Computed values

formula  symmetry  case  method  result
ScMgIr4Ga2  No. 123  193Ir Mössbauer spectroscopy  DFT-r2SCAN  isomer shift against Ir metal (Ir) -0.67 mm/s
Ti8C4N3  No. 12  -  PBEsol+DMFT at 600 K with a fixed double counting, paramagnetic  paramagnet's gap by DMFT 0.0 eV; mass enhancement by DMFT 1.12; electronic heat capacity coefficient γ by DMFT, per formula unit 13.2 mJ/(mol K²); largest instantaneous local moment along one axis by DMFT 1.51 μB; paramagnet's largest lasting local moment along one axis by DMFT 0.07 μB